First-principles data

r²SCAN gives Ge2ON2 (Imm2) a 4s orbital population per Ge atom (occupied states) of 0.8, a VBM-referenced center of mass of the occupied Ge 4s partial DOS of -9.53 eV, a 4p orbital population per Ge atom (occupied states) of 1.1, a VBM-referenced center of mass of the occupied Ge 4p partial DOS of -4.33 eV, a 2p orbital population per O atom (occupied states) of 5.0 and a VBM-referenced center of mass of the occupied O 2p partial DOS of -2.76 eV.
r2SCAN+rVV10 predicts that GaUI6 (gallium uranium iodide) (C2/m) has a 5p orbital population per I atom (occupied states) of 5.1 and a VBM-referenced center of mass of the occupied I 5p partial DOS of -2.18 eV.
r2SCAN with HSE06 band edges gives chromium on the tin site in BaSnSi3O9 (P-6c2) a zero-phonon line (ZPL) for electron capture at q = 0 of 3.18 eV, an E_rel (e⁻ capture at q = 0) of 0.99 eV, a mean energy of the phonons coupled to electron capture by a center of charge 0 of 99 meV, a Huang–Rhys factor S (lower bound, electron capture, q = 0) of 9.9, a configuration-coordinate crossing-point barrier for electron capture by the 0 charge state of 1.22 eV and a luminescence peak if a centre of charge 0 captures an electron radiatively of 2.19 eV.
PBEsol+D3 gives NaCl-type magnesium selenide (remark: without LO-TO splitting) a maximum zone-center phonon frequency (no LO-TO splitting) of 198 1/cm.
r²SCAN gives Cs2SnP4O13 (P-1) an energy above the ground-state hull of 0.0 meV atom⁻¹, an energy of cohesion of 5.11 eV atom⁻¹, a mass density of 3.64 g/cc and a formation energy per atom including spin-orbit coupling of -2.350 eV atom⁻¹.
r²SCAN predicts that Te in place of Si at the interface of TiSi(101) on Si(001) (1.69×10¹⁴ per cm²) (remark: a nearly equal site gives another shift; a lone dopant may differ; an idealized interface; this method failed its lab check) has an electron Schottky barrier height of 0.40 eV and a barrier height for hole injection from the contact of 0.38 eV.
r²SCAN predicts that Bi3Ni18AsS16 (I4/mmm) has a single-crystal elastic constant C11 of 185 GPa, a single-crystal elastic constant C12 of 115 GPa, a single-crystal elastic constant C13 of 88.0 GPa, a single-crystal elastic constant C33 of 195 GPa, a single-crystal elastic constant C44 of 57.1 GPa and a single-crystal elastic constant C66 of 61.8 GPa.
r²SCAN gives intermetallic Ba2IrAu (R3m) a lattice parameter a of 4.597 Å, a unit-cell edge length c of 25.44 Å, a mass density of 7.103 g/cc and a nearest-neighbor distance averaged over all atoms of 2.999 Å.
r2SCAN+U predicts that Fr2MoF5 (francium molybdenum fluoride) (P4/mmm) has an average volume per atom of 24.4 Å3/atom.
GAM predicts that intermetallic Mg2In3 (R-3m) (-4.5% biaxial strain parallel to (11-20), zero out-of-plane strain) has a density of states within about 0.2 eV of the Fermi energy of 0.358 states/eV per atom.
PBEsol on HSE06 bands with spin–orbit coupling predicts that p-type carriers in 1T-zirconium disulfide (P-3m1) has a total DOS mass md* at room temperature of 2.8 m_0, an effective DOS at room temperature of 12 ×10¹⁹ per cm³, a modeled Seebeck coefficient at a carrier concentration of 1 × 10¹⁸ cm⁻³ and 300 K of 540 μV K⁻¹, a highest model-predicted power factor (PF) at room temperature of 8.0 μW/(cm K²), an ε_inf of 8.20 and an εs of 37.3.
r²SCAN gives Y4Si3S12 (R3c) an electric field gradient (EFG) Vzz at silicon nuclei of 2.00 ×10²¹ V/m² and an electric field gradient asymmetry η at the silicon nucleus of 0.80.